Simulation summary

Crystal	Space group	System	Theory	Remark	Result
Mg2CuIn3	Cmcm	-	r²SCAN	-	absolute value of the nuclear quadrupole coupling constant of copper 9.29 MHz; maximum copper nuclear quadrupole resonance (NQR) frequency 4.78 MHz
Np$_3$LiK$_4$O$_{12}$	I4/mmm	-	r2SCAN+U	-	O 2p electron count per atom (filled states) 4.6; barycentre of the filled part of the O 2p band referenced to the valence band edge E$_v$ -2.08 eV
Co5Ni3Al18	Cm	-	r²SCAN	-	average Bader volume per Co atom 27.6 Å^3; average Bader volume per Ni atom 22.9 Å^3; average Bader volume per Al atom 8.1 Å^3
In$_2$TiSc	P4/mmm	-	r²SCAN	-	absolute value of the nuclear quadrupole coupling constant of titanium 0.270 MHz; maximum titanium nuclear quadrupole resonance (NQR) frequency 0.058 MHz; electric field gradient V$_{zz}$ at In -14.5 ×10²¹ V/m²; EFG asymmetry parameter η at the In site 0.04; absolute value of the nuclear quadrupole coupling constant of indium 271 MHz; maximum indium nuclear quadrupole resonance (NQR) frequency 45.2 MHz
Ba$_8$Sb$_4$H$_2$O(001) surface	I4/mmm	top layer Ba, then Sb, from the bulk band edges	r2SCAN+rVV10	-	surface electron affinity (EA) 2.6 eV
Sc2V2C3	C2/m	-	r²SCAN	-	mean imaginary part of the interband dielectric function from 800 to 2500 nm 25
Rh$_5$Ru$_3$	Pmm2	-	r²SCAN	-	absorption cross section per unit volume of a small sphere in water from 400 to 700 nm 6.0 μm²/μm³; absorption cross section per unit volume of a small sphere in water from 700 to 1350 nm 2.0 μm²/μm³
Rh2PdIn3Ge4	I4/mmm	(101) surface	r²SCAN	-	workfunction 4.2 eV
Ni$_4$TiZrHfAs$_4$	Pm	-	r²SCAN	-	electric field gradient V$_{zz}$ at Hf -9.75 ×10²¹ V/m²; EFG asymmetry parameter η at the Hf site 0.01; absolute value of the nuclear quadrupole coupling constant of hafnium 795 MHz; maximum hafnium nuclear quadrupole resonance (NQR) frequency 170 MHz; electric field gradient V$_{zz}$ at Zr -5.99 ×10²¹ V/m²; EFG asymmetry parameter η at the Zr site 0.98
SnAuLa$_3$S$_7$	P6$_3$	-	r²SCAN	-	clamped-ion dielectric permittivity ε(∞) 7.06; ε$_{ionic}$ 9.62; refraction index 2.66; optical anisotropy Δn 0.039; sub-bandgap reflectance 0.205; electronic part of the polarisability (α$_{el}$) 46.0 Å³ per formula unit
TiGa2	I41/amd	-	r²SCAN	-	net magnetic moment μ 0.0 μB/atom
Pt$_5$Rh	P2/m	-	HISS	-	density of electronic states g(E) within roughly 0.4 eV on either side of the Fermi level 1.029 states/eV per atom
Pd$_8$V$_2$Mg	C2/m	-	r²SCAN	-	D(E$_F$) 0.76 per eV per atom
Ni$_2$SbTe	Pbcm	-	r²SCAN	-	Te 5s electron count per atom (filled states) 1.8; tellurium 5s band centre (filled states only, Fermi level at zero) -12.42 eV; Te 5p electron count per atom (filled states) 4.3; tellurium 5p band centre (filled states only, Fermi level at zero) -4.59 eV
Cr$_5$CsSe$_8$	C2/m	temperature: 600 K	r²SCAN	-	median v$_g$ of heat-carrying phonons along the κ$_{max}$ direction 1.6 km/s; median lifetime of the phonons responsible for heat conduction along the easiest heat-flow direction 4.0 ps
AlInCa	P$\bar{6}$2m	-	PET-OMat-S (machine-learned potential)	-	lowest ω$_{opt}$(Γ) (< 0 if imaginary) 79.49 cm^-1
glassy Ba$_{16}$Al$_{14.4}$Si$_{10.7}$O$_{58.9}$	-	-	r2SCAN with HSE06's shift	a learned potential made the glass	computed Tauc band gap 5.710 eV; refractive index (633 nm) 1.672
PtBi on β-Ga2O3(100)	-	-	r²SCAN	-	interfacial energy 1.06 J m⁻²
Sr2HfGeO6	Fm-3m	(311) surface	r²SCAN	-	specific surface energy 1.4 J m⁻²
KSb$_2$Se$_4$	P$\bar{1}$	-	r2SCAN+rVV10	-	energy above the hull (EAH) 0.0 meV atom⁻¹; cohesive energy 3.05 eV/atom; density 4.87 g/cm³; ΔH$_f$ (incl. SOC) -0.570 eV/atom
Cu$_3$Se$_2$–β-Ga$_2$O$_3$(001) interface	-	-	r²SCAN	-	interfacial energy 1.52 J m⁻²
SnTlScBr$_6$	P312	uniaxial [1$\bar{1}$00] strain of +1.5%	LDA	-	computed E$_{gap}$ 2.4 eV
CoTa	P4/nmm	-	GGA-PBEsol	doubtful: it relaxed to a cell whose proportions differ from the given one's by over 8%	net magnetic moment μ 0.1 μB/atom
Au$_4$Pt	I4/m	biaxially strained by -0.75% in the (100) plane	PET-OMAD-S (machine-learned potential)	-	lowest ω$_{opt}$(Γ) (< 0 if imaginary) 82.78 cm^-1